Calculated properties

| crystal | space group | theory | remark | net magnetic moment [μB per formula unit] |
|---|---|---|---|---|
| Cu5O4(AsO4)2 | P-1 | r²SCAN | - | 0.00 |
| F6 Fe1 Pd1 Rb1 | R-3m, no. 166 | r2SCAN+U | - | 0.00 |
| Cr1 N4 Nb1 V2 | C2/m, no. 12 | r²SCAN | another spin order may be lower | 5.25 |
| Bi2 S2 Se1 | Pnma, no. 62 | r2SCAN+rVV10 | - | 0.00 |
| Ag1 Fe1 O4 Sn1 | Pmc21, no. 26 | r²SCAN | - | 0.00 |
| Se1 Te4 Zn5 | R3m, no. 160 | r²SCAN | - | 0.00 |
| Ce1 In3 Pt1 | I4mm, no. 107 | HSE06 | another spin order may be lower | 1.05 |
| double perovskite NaBa2ReO6 | - | r²SCAN | - | 0.00 |
| NaSrGaO3 | Cc | r²SCAN | - | 0.00 |
| Ba1 Cs1 Ge4 Rh4 | P4/nmm, no. 129 | r²SCAN | - | 0.00 |
| AgCuBeSiTe4 | Pc | HSE06+D3 | - | 0.00 |
| strontium monofluorophosphate (SrPO3F) | P21/c, no. 14 | r²SCAN | - | 0.00 |
| Be3 Ni1 | P21/m, no. 11 | r²SCAN | - | 0.00 |
| MnCuZn6 | P4/mmm | r²SCAN | - | 3.47 |
| Au4 Pb2 S3 Se1 | C2, no. 5 | r2SCAN+rVV10 | - | 0.00 |
| Ca6FeSb2 | P-62m | r²SCAN | the magnetic order is undecided | 3.16 |
| K1 O8 V4 | I4/m, no. 87 | r²SCAN | - | 5.00 |
| Al1 Fe3 O6 | R3, no. 146 | r2SCAN+U | - | 5.0 |
| Ni1 O3 Zr1 | R-3, no. 148 | PBEsol+U | other calculations of this phase find no net moment | 2.0 |
| N3 Sr3 W1 | P63/m, no. 176 | PBEsol | - | 0.00 |
| Au5 Mn1 | Pmmn, no. 59 | LDA | other calculations of this phase find no net moment | 4.21 |
| FeMn2CoAl2 | I4/mmm | BLYP | another spin order may be lower | 8.04 |
| CsKFeBr4 | P-1 | r2SCAN+U+rVV10 | - | 0.00 |
| Ag3FeCl2F6 | C2/m | r2SCAN+U | - | 3.10 |